Computed values

At the GGA-PBE level, HSi3O5F in Pm shows a unit-cell volume (20 atoms) of 472.8 Å³.
At the PET-OMat-S (machine-learned potential) level, NiAg₃InBi in P3m1, trigonal shows a unit-cell volume of 118.9 Å³, a number of formula units Z of 1 and a volume per atom of 19.81 Å³.
At the r²SCAN level, TaV₃C₄ in Pm3̄m, cubic shows a unit-cell volume of 76.66 Å³ and a number of formula units Z of 1.
At the r2SCAN+SOC level, Sr₂AuZn in R3m, rhombohedral shows a unit-cell volume (hexagonal axes) of 416.4 Å³ and a number of atoms in the cell of 12.
At the r²SCAN level, Zr₄Ru₃Ag₂ in I4/mmm, tetragonal shows a unit-cell volume (18 atoms) of 324.4 Å³.
At the r²SCAN level, ZnSc2Se4 in P63mc shows a unit-cell volume (Z = 4) of 665.6 Å³.
At the GGA-PBEsol level, LaRhSn3 in I4mm shows a unit-cell volume of 244.5 Å³, a number of atoms in the cell of 10 and a volume per atom of 24.45 Å³.
At the r²SCAN level, HfTa2B2 in P4/mbm shows a unit-cell volume (Z = 2) of 130.7 Å³.
According to r2SCAN+rVV10, AgYTe₂ in P3m1, trigonal has a unit-cell volume of 125.3 Å³ and a number of atoms in the cell of 4.
At the r²SCAN level, CoAu2Ga6 in I4/mmm shows a unit-cell volume (18 atoms) of 311.9 Å³.
According to GGA-PBEsol, MgV₂O₅ in Cmcm, orthorhombic has a unit-cell volume (Z = 4) of 401.8 Å³.
According to r²SCAN, K2Be2O3 in P21/c has a unit-cell volume (Z = 2) of 222.7 Å³.
At the r²SCAN level, LiMg₈ScO₁₀ in Cmmm, orthorhombic shows a unit-cell volume of 375.6 Å³ and a number of atoms in the cell of 40.
At the GGA-PBEsol level, KAg₂BN₂ in I4/mmm, tetragonal shows a unit-cell volume (Z = 2) of 175.4 Å³.
According to r²SCAN, ScTaPt₄Ga₂ in P6̄m2, hexagonal has a unit-cell volume of 133.1 Å³ and a number of atoms in the cell of 8.
According to r²SCAN, ErCu₂Ge₂ in I4/mmm, tetragonal has a unit-cell volume of 163.8 Å³ and a number of formula units Z of 2.
According to r²SCAN, Mo3Al in Pm-3m has a unit-cell volume of 61.72 Å³ and a number of atoms in the cell of 4.
At the r²SCAN level, Sn₄SSe₂Te in R3m, rhombohedral shows a unit-cell volume (hexagonal axes, 24 atoms) of 680.2 Å³.
According to r²SCAN, ZnAl in Cm, monoclinic has a unit-cell volume (Z = 6) of 183.2 Å³.
At the r2SCAN+U level, NiHf₂O₅ in P1̄, triclinic shows a unit-cell volume of 187.8 Å³, a number of formula units Z of 2 and a volume per atom of 11.74 Å³.
According to GGA-PBEsol, Cu₃Nb₂O₈ in P1̄, triclinic (remark: not the ground state) has a unit-cell volume of 148.5 Å³, a number of atoms in the cell of 13 and a volume per atom of 11.42 Å³.
According to EAM (force field), Ta10CuPd in P-1 has a unit-cell volume of 210.2 Å³, a number of atoms in the cell of 12 and a volume per atom of 17.52 Å³.
According to r2SCAN+rVV10, Cs₂HfO₃ in Cmcm, orthorhombic has a unit-cell volume of 504.7 Å³ and a number of atoms in the cell of 24.
According to r²SCAN, CaMgSi in P-62m has a unit-cell volume of 204.1 Å³, a number of formula units Z of 3 and a volume per atom of 22.68 Å³.
At the r²SCAN level, GaAl₂B₂As₅ in R3m, rhombohedral shows a unit-cell volume (hexagonal axes) of 576.0 Å³ and a number of atoms in the cell of 30.
According to GGA-PBEsol, zinc metasilicate ilmenite has a unit-cell volume (hexagonal axes, 30 atoms) of 269.9 Å³.
According to HSE, Ti₂V₂N in P4/mmm, tetragonal has a unit-cell volume of 64.66 Å³, a number of formula units Z of 1 and a volume per atom of 12.93 Å³.
According to r2SCAN+rVV10, C₇H₆AgI₂NS in P2₁/c, monoclinic has a unit-cell volume of 1074 Å³ and a number of atoms in the cell of 72.
At the r2SCAN+U level, CrWMo₂O₆ in R3, rhombohedral shows a unit-cell volume (hexagonal axes) of 342.6 Å³ and a number of formula units Z of 3.
At the GAM level, Cr6S in P-31m shows a unit-cell volume (7 atoms) of 84.85 Å³ and a volume per atom of 12.12 Å³.
At the PET-OMat-S (machine-learned potential) level, MoGe in Pm3̄m, cubic shows a unit-cell volume (2 atoms) of 30.60 Å³.
According to PET-OMAD-S (machine-learned potential), Lu₃Au₅ in P6̄2m, hexagonal has a unit-cell volume (8 atoms) of 164.8 Å³.